First-principles data

Task: estimate the r2SCAN meta-GGA result for ErLuO$_8$V$_2$ (I$\bar{4}$).
Answer: volume of the unit cell 275.0 Å³, number of atoms in the cell 24 and volume per atom 11.46 Å³

Q: What does r2SCAN meta-GGA give for Mg$_3$Pd$_6$Ti$_2$Zr (Immm)?
A: The volume of the unit cell (24 atoms) is 388.6 Å³.

Task: estimate the rVV10 result for C$_2$O$_3$Sb (C2/m) (remark: doubtful: it relaxed to a cell whose proportions differ from the given one's by over 8%).
Answer: volume of the unit cell 321.9 Å³ and number of atoms in the cell 24

Task: estimate the PBEsol+U result for Bi$_2$NiO$_6$Pb (R3).
Answer: volume of the unit cell (hexagonal axes, 30 atoms) 415.4 Å³

Q: What does SevenNet-l3i5+D3(BJ) (machine-learned potential) give for SSc$_2$Se$_2$ (R3m)?
A: The volume of the unit cell (hexagonal axes, Z = 3) is 339.7 Å³ and the volume per atom is 22.64 Å³.

Q: What does DFT (PBEsol) give for As$_4$CMoV$_4$ (P3m1)?
A: The volume of the unit cell is 136.2 Å³, the number of formula units Z is 1 and the volume per atom is 13.62 Å³.

Q: What does optB88-vdW give for ordered Ba$_{0.5}$Sr$_{0.5}$PdAs (P$\bar{3}$m1)?
A: The volume of the unit cell (6 atoms) is 150.8 Å³.

Task: estimate the PET-OMAD-S (machine-learned potential) result for Al$_4$Os$_3$Ru (Im$\bar{3}$m).
Answer: volume of the unit cell 213.5 Å³ and number of atoms in the cell 16

Task: estimate the DFT (PBEsol) result for CrHfPt$_6$ (P4/mmm).
Answer: volume of the unit cell (Z = 1) 121.0 Å³ and volume per atom 15.13 Å³

Task: estimate the MACE-MPA-0 (machine-learned potential) result for SrEuIr4Ge4 (Cmmm).
Answer: volume of the unit cell (20 atoms) 386.2 Å³ and volume per atom 19.31 Å³

Task: estimate the r2SCAN meta-GGA result for CS$_2$Tb$_4$ (Cmmm).
Answer: volume of the unit cell (14 atoms) 320.7 Å³

Q: What does r2SCAN meta-GGA give for LiNi$_2$Rh (Cmmm)?
A: The volume of the unit cell (8 atoms) is 92.88 Å³ and the volume per atom is 11.61 Å³.

Q: What does HSE06 hybrid DFT give for ordered AlSnSe$_{1.5}$S$_{0.5}$ (Fmm2)?
A: The volume of the unit cell is 828.8 Å³, the number of atoms in the cell is 32 and the volume per atom is 25.90 Å³.

Q: What does SevenNet-0 (machine-learned potential) give for CaFeO$_4$Sr$_2$ (Pmmm)?
A: The volume of the unit cell is 126.4 Å³ and the number of atoms in the cell is 8.

Q: What does HSE06 hybrid DFT give for Au$_2$CrPd$_6$ (C2/m) (remark: not the ground state)?
A: The volume of the unit cell (Z = 2) is 280.6 Å³.

Task: estimate the HISS result for HfSi$_2$W (Imm2).
Answer: volume of the unit cell (Z = 2) 127.5 Å³

Task: estimate the DFT (PBEsol) result for Cu₅IrMoW (Amm2).
Answer: volume of the unit cell 206.3 Å³, number of atoms in the cell 16 and volume per atom 12.89 Å³

Task: estimate the PET-OMAD-S (machine-learned potential) result for Ge$_3$N$_8$Si$_3$ (C2).
Answer: volume of the unit cell 292.1 Å³ and number of formula units Z 2

Task: estimate the r2SCAN meta-GGA result for HoScRe3Os (P63mc).
Answer: volume of the unit cell (12 atoms) 210.7 Å³

Q: What does DFT (PBEsol) give for Au$_3$CaCu$_2$ (P6/mmm)?
A: The volume of the unit cell (Z = 1) is 108.0 Å³.

Task: estimate the r2SCAN meta-GGA result for Cs$_2$HgSn (Cmcm).
Answer: volume of the unit cell 762.1 Å³, number of atoms in the cell 16 and volume per atom 47.63 Å³

Q: What does r2SCAN meta-GGA give for Li5Zr6As8 (R-3m)?
A: The volume of the unit cell (hexagonal axes) is 1045 Å³ and the number of formula units Z is 3.

Task: estimate the r2SCAN+rVV10 result for SnNbF6 (I4/mmm).
Answer: volume of the unit cell (32 atoms) 489.6 Å³

Task: estimate the r2SCAN meta-GGA result for Ag$_2$CoS$_4$Sn (I$\bar{4}$2m).
Answer: volume of the unit cell (Z = 2) 359.7 Å³

Q: What does r2SCAN meta-GGA give for Fe8Co2Ge (C2/m)?
A: The volume of the unit cell is 259.2 Å³ and the number of formula units Z is 2.

Q: What does GFN1-xTB (tight binding) give for 21R-carborundum (R3m)?
A: The volume of the unit cell (hexagonal axes, 42 atoms) is 473.9 Å³.

Task: estimate the optB88-vdW result for Li4Sr3SnGeN6 (Cm).
Answer: volume of the unit cell (30 atoms) 424.8 Å³ and volume per atom 14.16 Å³

Task: estimate the r2SCAN meta-GGA result for BaIn$_2$Se$_5$Sr (Cc).
Answer: volume of the unit cell 1189 Å³, number of formula units Z 4 and volume per atom 33.02 Å³

Q: What does DFT (PBEsol) give for C$_4$H$_7$BrClNS$_2$ (Cc)?
A: The volume of the unit cell is 862.5 Å³ and the number of formula units Z is 4.

Q: What does r2SCAN+U+rVV10 give for Cl$_7$K$_3$V$_2$ (I4/mmm)?
A: The volume of the unit cell is 610.3 Å³ and the number of formula units Z is 2.

Task: estimate the PET-OMat-S (machine-learned potential) result for AISe (P3m1).
Answer: volume of the unit cell (4 atoms) 117.2 Å³

Task: estimate the r2SCAN meta-GGA result for As$_{16}$Ca$_{11}$Si$_9$ (P1).
Answer: volume of the unit cell (Z = 1) 848.9 Å³ and volume per atom 23.58 Å³